DFT results

Ti4TaMo (C2/m) by DFT (r2SCAN) → average Bader volume per Ti atom 12.7 Å3, average Bader volume per Ta atom 25.1 Å3, average Bader volume per Mo atom 25.1 Å3
Cl6 Cu2 K2 Li1 (C2/m, monoclinic) by r2SCAN+U+rVV10 → average Bader volume per K atom 21.7 Å3, average Bader volume per Li atom 3.7 Å3, average Bader volume per Cu atom 15.0 Å3, average Bader volume per Cl atom 31.3 Å3
Cs2 S1 Te1 (Pnma, orthorhombic) by r2SCAN+rVV10 → average Bader volume per Cs atom 38.7 Å3, average Bader volume per Te atom 49.0 Å3, average Bader volume per S atom 32.7 Å3
Ce2RhIn8 (P4/mmm) by DFT (r2SCAN) → average Bader volume per Ce atom 22.4 Å3, average Bader volume per Rh atom 21.8 Å3, average Bader volume per In atom 25.4 Å3